DFT results

hexagonal BaCaSi (space group P-62m) | DFT (r2SCAN) | cell volume V (Z = 3): 298.7 Å³
orthorhombic Al3InPAsSb2 (space group Amm2) | PET-OMAD-S (machine-learned potential) | cell volume V: 422.5 Å³ | number of formula units Z: 2 | volume per atom: 26.41 Å³
monoclinic Cs2CdBr4 (cesium tetrabromocadmate) (space group P21/m) | r²SCAN+rVV10 | cell volume V: 545.6 Å³ | number of formula units Z: 2
hexagonal NaF (sodium fluoride) (space group P63/mmc) | hybrid DFT (HSE06) | cell volume V (4 atoms): 50.12 Å³
Y4BSe3 (space group Cmmm) | hybrid DFT (HSE06) | cell volume V: 366.1 Å³ | number of atoms in the cell: 16
rhombohedral YIn3N4 (space group R-3m) | DFT (r2SCAN) | cell volume V (hexagonal axes, 24 atoms): 317.8 Å³
monoclinic Be2Ge2BiSb3 (space group C2) | DFT (PBEsol) | cell volume V (Z = 2): 409.1 Å³ | volume per atom: 25.57 Å³
BaCa3Rh6Cu2 (space group R3m) | MACE-MPA-0 (machine-learned potential) | cell volume V (hexagonal axes, 36 atoms): 671.8 Å³ | volume per atom: 18.66 Å³